## BaLa4Si3O13 (P63)
r2SCAN meta-GGA results
switching barrier upper bound: 111 meV/atom
polar well depth upper bound: 111 meV/atom
non-polar reference's energy above the crystal: 111 meV/atom